Simulation summary

According to DFT-r2SCAN, In2FeSc (#63) has a resistivity times mean free path along worst axis of 19.8 ×10⁻¹⁶ Ω m² and a spin polarisation of current of 30 %.